DFT results

- silver sulfide (AgS) [Pbca, orthorhombic]: r²SCAN+rVV10 unit-cell volume (16 atoms) 315.8 Å³
- cesium thallium titanium oxide (CsTlTiO4) [I-4, tetragonal]: GGA-PBE unit-cell volume (Z = 2) 323.0 Å³, volume per atom 23.07 Å³
- intermetallic SrMg2In2 [I4/mmm, tetragonal]: AM05 unit-cell volume 278.8 Å³, number of atoms in the cell 10
- FrTl2NbSeS3 [Cm, monoclinic]: PET-MAD-S 1.6 (machine-learned potential) unit-cell volume (16 atoms) 543.8 Å³
- In4Sb3Se [Cmmm, orthorhombic]: MACE-MPA-0 (machine-learned potential) unit-cell volume (16 atoms) 443.3 Å³, volume per atom 27.71 Å³
- PuSe2 [P4/nmm]: MACE-MPA-0 (machine-learned potential) unit-cell volume 138.1 Å³, number of atoms in the cell 6
- Heusler TiNi2Ga [Fm-3m, cubic]: PET-OMat-S (machine-learned potential) unit-cell volume (16 atoms) 203.5 Å³
- lead(II) zirconate (PbZrO3) [Amm2, orthorhombic]: r²SCAN unit-cell volume (10 atoms) 146.7 Å³
- W2MoTaS8 [P3m1]: GFN1-xTB (tight binding) unit-cell volume (12 atoms) 205.5 Å³, volume per atom 17.12 Å³
- ordered Ga1.5Al1.5N2Sb [P3m1, trigonal]: MACE-MPA-0 (machine-learned potential) unit-cell volume (12 atoms) 195.8 Å³
- HfSiO4 [P6422]: PBE0 unit-cell volume (18 atoms) 338.4 Å³, volume per atom 18.80 Å³
- intermetallic CuRh [P4/mmm, tetragonal]: GGA-PBE unit-cell volume (Z = 1) 26.63 Å³